DFT results

crystal; symmetry; system; method; remark; result
Ti2ZnGa; P4/mmm; -; DFT-r2SCAN; -; "shear modulus G 70.0 GPa; E 175 GPa; Poisson coefficient 0.25; mass density 6.17 g/cc; inverse volume compressibility 117 GPa; elastic anisotropy index Aᵁ 1.0"
FrAcMnSe₃; Cmcm; -; DFT-r2SCAN; -; "antiferromagnetic-to-paramagnetic transition temperature 32 K; molecular-field ordering temperature 110 K; Curie–Weiss temperature -141 K; magnon bandwidth 13 meV; maximum magnon velocity 8.8 km s⁻¹; spin-wave velocity along the slowest direction 0.30 km s⁻¹"
2H-silver cobaltite; P6₃/mmc; N dopant on an O site, at the chemical potential limit most favorable to the defect; r2SCAN with HSE06 band edges; -; formation energy at the VBM for charge state -1 4.65 eV
AgCaYF₆; P3; -; PET-MAD-S 1.6 (machine-learned potential); without LO-TO splitting; highest-frequency Γ mode without LO–TO splitting 417 cm-1
Y₆Cu₅Au; Cmmm; -; DFT-r2SCAN; -; "Fermi-level DOS projected onto Y 4d orbitals (per eV per Y atom) 0.70; Fermi-level DOS projected onto Cu 3d orbitals (per eV per Cu atom) 0.092; Fermi-level DOS projected onto Au 5d orbitals (per eV per Au atom) 0.069"
CsK(ClO4)2; R-3m; (10-14) surface; DFT-r2SCAN; -; surface ionization energy 7.6 eV
β-Al₀.₂₅In₀.₂₅Ga₁.₅O₃–β-AlIn₀.₅Ga₀.₅O₃ heterointerface on β-AlIn₀.₅Ga₀.₅O₃(−201); -; -; a dielectric-dependent hybrid with spin–orbit coupling; this method failed a lab check: barrier for holes; valence band offset ΔEv (positive if lower in β-AlIn₀.₅Ga₀.₅O₃) -0.0570 eV
PtAuTeO₆; C2/c; -; DFT-r2SCAN; -; "electric field gradient Vzz at Te -15.7 ×10²¹ V/m²; (Vxx − Vyy)/Vzz at the Te site 0.63"
V₂AuN; R-3m; -; DFT-r2SCAN; -; "imaginary dielectric function ε2 (interband only) at 3 eV 13; imaginary dielectric function ε2 (interband only) at 5 eV 8.2"
Na₂BSO₄F₃; P-1; -; r2SCAN shifted to the HSE06 gap; -; "direct absorption onset at α = 1 μm⁻¹ 9.22 eV; calculated optical absorption onset relative to Eg 1.20 eV; direct absorption onset at α = 10 μm⁻¹ 10.14 eV; direct-transition absorption coefficient α(589 nm) 0.00 per μm; theoretical maximum power conversion efficiency of a 0.5 μm thick solar cell from direct absorption 0.0 %"
KAlSeS; C2; -; DFT-HSE06; -; formation energy per atom -1.3 eV per atom
U₂SiO₈·2H₂O; Fddd; conduction-band electrons; r2SCAN with spin–orbit coupling; The electrons are so heavy that they may hop rather than move in bands, which the calculation assumes; "largest ratio of power factor to scattering time at 300 K 4.5 ×10¹⁰ W/(m K² s); largest ratio of power factor to scattering time at 600 K 4.3 ×10¹⁰ W/(m K² s); largest ratio of power factor to scattering time at 900 K 3.4 ×10¹⁰ W/(m K² s)"